Computed values

r²SCAN+rVV10 gives trigonal K3MgCd2Cl9 in P-3m1, trigonal a mean Bader charge (K) of 0.90 e, a mean Bader charge (Mg) of 1.74 e, a mean Bader charge (Cd) of 1.25 e and a mean Bader charge (Cl) of -0.77 e.
r²SCAN predicts that YFe4Sb2 in P42/mnm has a magnetisation of 0.99 T and a spin polarisation at Fermi level of -64 %.
MACE-MPA-0 (machine-learned potential) predicts that tetragonal In3AuSb4 in I-42m, tetragonal has an energy of formation of -0.1 eV/atom.
r²SCAN with HSE06 band edges predicts that the H(i) defect in hexagonal Y3CuSiS7 in P63, hexagonal (growth conditions giving the lowest defect formation energy) (remark: further charges may be stable) has a formation energy with Fermi level in mid gap of 1.94 eV.
r²SCAN+rVV10 gives Pb(111)/ThH2-type Pt2Si(112) a work of separation of 1.81 J/m², a work of adhesion (at most twice the metal's surface energy) of 0.93 J/m², a contact angle of 0 degrees and a spacing of 2.23 Å.
HSE06+SOC gives the In0.1875Ga0.8125As0.0625Sb0.9375/InAs heterojunction, pseudomorphic on GaSb(001) an electron barrier from the first layer into the second of -0.721 eV, a hole barrier from the first layer into the second of 0.603 eV, a calculated first layer's gap of 0.380 eV and a calculated second layer's gap of 0.263 eV.
HSE06+SOC gives the Si0.125Ge0.875/Ge heterojunction, pseudomorphic on Si0.125Ge0.875(001) an electron barrier from the first layer into the second of -0.023 eV, a hole barrier from the first layer into the second of -0.129 eV, a calculated first layer's gap of 0.859 eV and a calculated second layer's gap of 0.707 eV.
r²SCAN+rVV10 gives the 119Sn Mössbauer spectrum of CsBa2SnS4Cl in I4/mcm an isomer shift against CaSnO3 or SnO2 (Sn) of 1.20 mm/s, a quadrupole splitting (Sn) of 0.48 mm/s, a field gradient Vzz (Sn) of -5.81 ×10²¹ V/m² and a field gradient's asymmetry (Sn) of 0.00.
r²SCAN gives SrGe2 in P-3m1 a plasma frequency of 1.61 eV, a rms Fermi velocity of 5.20 ×10⁵ m/s, a resistivity times mean free path of 109 ×10⁻¹⁶ Ω m², a lowest plasma frequency of 1.06 eV, a highest plasma frequency of 1.83 eV and a resistivity times mean free path along best axis of 85.5 ×10⁻¹⁶ Ω m².
r²SCAN predicts that tetragonal BaCu8P4 (310) in I4/m, tetragonal (terminated by Cu over Cu and Cu) has a work function of 4.2 eV.
r²SCAN predicts that orthorhombic Cr2Rh5Ir in Amm2, orthorhombic (remark: metallic, and in good metals electrons carry most of the heat) has a bulk over shear modulus of 2.06, a longitudinal sound speed of 5.68 km/s, a transverse sound speed of 3.08 km/s, a mean sound speed of 3.44 km/s, a Debye temperature of 430 K and a minimum lattice thermal conductivity of 1.2 W/(m K).
r²SCAN+U predicts that tetragonal spinel cadmium manganite has an energy above hull of 0.0 meV/atom and a density of 5.66 g/cm³.
r²SCAN+D3(BJ) predicts that cubic Pd7Al in Fm-3m, cubic has a volume of 14 Å³/atom.
r²SCAN gives MnBAsO in Pmc21 (at 3 GPa) a net moment of 0.0 μB/atom.
r²SCAN predicts that monoclinic Au8InSi2 in C2/m, monoclinic has a resistivity times mean free path along worst axis of 18.2 ×10⁻¹⁶ Ω m².
BEEF-vdW predicts that trigonal GaAlN2 in P3m1, trigonal (-2.4% (10-10) biaxial strain) has an energy relative to the unstrained cell of 16.11 meV/atom and a mean in-plane stress, positive in tension of -9.708 GPa.
r²SCAN+SOC predicts that hole-type charge carriers in hexagonal BaCuAs in P63/mmc, hexagonal (remark: The undoped crystal's own electrons and holes change the coefficient by 10 μV/K or more up to 10²⁰ per cm³ at 300 K, up to 10²⁰ at 600 K and up to 10²⁰ at 900 K, and the second set's often at heavier doping and lower temperature too. Those values, of which some even have their sign reversed, hang on the overlap, and on giving electrons and holes the same relaxation time. r2SCAN can close a real gap. HSE06 gives these bands a gap of 0.10 eV) has a Seebeck coefficient at 600 K (doping 1e+18 per cm³) of 4 μV/K, a Seebeck coefficient at 600 K (doping 1e+20 per cm³) of 30 μV/K and a Seebeck coefficient at 600 K (doping 1e+21 per cm³) of 46 μV/K.
r²SCAN gives orthorhombic La2AgN in Cmcm, orthorhombic a calculated band gap of 0.0 eV.
band alignment in G0W0 (on r²SCAN's bands) predicts that tetragonal Mg3WN4 (101) in I-42m, tetragonal (remark: about 2.0 eV more on a face of like energy) has a surface ionisation energy by G0W0 at the most stable face of 5.40 eV and a surface electron affinity by G0W0 of 0.74 eV.
r²SCAN, with independent particles predicts that MnOs2Al3Ge2 in P4/mmm has a film's extinction coefficient k at 193 nm of 2.61, a film's refractive index n at 193 nm of 2.05 and a thickness for an optical density of 3 at 193 nm of 40 nm.
HSE predicts that triclinic Mg4ZnSTe4 in P1, triclinic has an onset of strong absorption (10 per μm) of 3.994 eV, a reflectance at 589 nm of 17.04 %, a refractive index at 589 nm of 2.406, an extinction coefficient at 589 nm of 0.000, a refractive index at 193 nm of 2.164 and an extinction coefficient at 193 nm of 1.894.
r²SCAN+rVV10 predicts that rhombohedral Na6LiSc14As7S14 in R3, rhombohedral has a volume of 20 Å³/atom.
HSE06+SOC gives electron transport in cubic Li2CdSn in F-43m, cubic a Seebeck coefficient at 900 K (doping 1e+18 per cm³) of 31 μV/K, a Seebeck coefficient at 900 K (doping 1e+19 per cm³) of 28 μV/K, a Seebeck coefficient at 900 K (doping 1e+20 per cm³) of -2 μV/K and a Seebeck coefficient at 900 K (doping 1e+21 per cm³) of -124 μV/K.
r²SCAN predicts that hexagonal RhZn3 in P63/mmc, hexagonal has a permittivity at 633 nm (ε1) of -5.3 and a permittivity at 633 nm (ε2) of 13.